First-principles data

crystal; symmetry; system; theory; N(E) within ~0.2 eV of EF [states/eV per atom]
Sr2PdIn2Sn4; I4/mmm; (101) surface, 22.7 Å film; DFT (r2SCAN); 0.396